[vdW-DF3-opt2] Mg2LaZnHg [Cmcm]: unit cell volume (20 atoms) = 475.8 Å³, volume per atom = 23.79 Å³
[PET-OMAD-S (machine-learned potential)] InGa2AlSb4 [Pmm2]: unit cell volume = 240.9 Å³, number of formula units Z = 1, volume per atom = 30.12 Å³
[vdW-DF-cx] Ba2AuO3 [Immm]: cell volume V (Z = 2) = 215.7 Å³, volume per atom = 17.97 Å³
[r²SCAN] ZrAl3C3 [P-6m2]: unit cell volume = 81.83 Å³, number of formula units Z = 1
[r2SCAN+rVV10] ThS [Fm-3m]: volume of the unit cell (Z = 4) = 185.7 Å³
[GGA-PBE] LaNbO4 [P-4m2]: volume of the conventional unit cell = 76.95 Å³, number of atoms in the cell = 6
[MACE-MPA-0 (machine-learned potential)] Fe2Pt [I4/mmm]: unit cell volume = 80.26 Å³, number of formula units Z = 2
[r²SCAN] Sr5P2O2 [Pnma]: volume of the conventional unit cell (Z = 4) = 936.0 Å³
[AM05] SrYRu2Ge2 [P4mm]: volume of the conventional unit cell (Z = 1) = 127.9 Å³, volume per atom = 21.32 Å³
[r2SCAN+rVV10] Pt3Se2 [C2/m]: unit cell volume (Z = 30) = 2768 Å³
[r²SCAN] VMn3Ga2C2 [P3m1]: conventional cell volume = 92.11 Å³, number of atoms in the cell = 8, volume per atom = 11.51 Å³
[PBE+U] rutile-type CoF2: unit cell volume = 72.31 Å³, number of formula units Z = 2
[MACE-MPA-0 (a learned potential that was trained on PBE), at its own relaxed structure and not DFT's] Ni3S2 [R32]: unit-cell volume (hexagonal axes, Z = 3) = 201.3 Å³
[r²SCAN] B2 PtAl [Pm-3m]: unit cell volume = 28.81 Å³, number of formula units Z = 1, volume per atom = 14.41 Å³
[r²SCAN] YB3O6 [P1]: unit cell volume (10 atoms) = 114.6 Å³, volume per atom = 11.46 Å³
[r²SCAN] Y4SiSe3 [Cmmm]: volume of the conventional unit cell (Z = 2) = 390.4 Å³
[r²SCAN] YMnNi4 [F-43m]: unit-cell volume = 326.6 Å³, number of formula units Z = 4
[PBE+D3(BJ)] PtPdTe2Se2 [Pm]: cell volume = 129.2 Å³, number of atoms in the cell = 6
[r²SCAN] SrGa6 [P4/mmm]: conventional cell volume = 145.8 Å³, number of formula units Z = 1
[LDA] fcc Ir [Fm-3m] (remark: doubtful): unit-cell volume (4 atoms) = 55.02 Å³
[r2SCAN+rVV10] Tl2S3 [Cmc2_1]: unit cell volume = 520.4 Å³, number of formula units Z = 4, volume per atom = 26.02 Å³
[PET-OMAD-S+D3(BJ) (machine-learned potential)] B3 ZnO: unit-cell volume = 92.68 Å³, number of atoms in the cell = 8
[GGA-PBEsol] AlMn [P4/mmm] (remark: not the ground state): volume of the conventional unit cell = 24.85 Å³, number of formula units Z = 1
[GGA-PBE] Cs7Li2Si2O8 [P-1]: volume of the conventional unit cell = 665.6 Å³, number of formula units Z = 1
[r2SCAN+rVV10] CTl4Cl6O [R3m]: unit cell volume (hexagonal axes) = 999.6 Å³, number of formula units Z = 3
[r²SCAN] CaCN2 [Pnnm]: unit cell volume = 110.2 Å³, number of atoms in the cell = 8, volume per atom = 13.78 Å³
[PBE+D3(BJ)] PdTa2N3Br3 [Cm]: unit-cell volume = 329.3 Å³, number of atoms in the cell = 18
[r²SCAN] CrB-type YSi: volume of the unit cell (Z = 4) = 173.8 Å³, volume per atom = 21.72 Å³
[r²SCAN] PuMn2Ge2 [I4/mmm]: cell volume V = 185.1 Å³, number of formula units Z = 2, volume per atom = 18.51 Å³
[SevenNet-0 (machine-learned potential)] K2SnF6 [P-3]: conventional cell volume (Z = 1) = 152.8 Å³
[r²SCAN] Be2Ir4GaAl [R-3m]: unit cell volume (hexagonal axes) = 296.4 Å³, number of atoms in the cell = 24, volume per atom = 12.35 Å³
[r²SCAN] Ni2PbSi [Pbcm]: unit cell volume = 244.2 Å³, number of formula units Z = 4, volume per atom = 15.26 Å³